Within r2SCAN with HSE06 band edges, Si(110) covered by LaPt5 (remark: this method failed its lab check) is found to have a ΦBn of 0.72 eV and a ΦBp of 0.40 eV.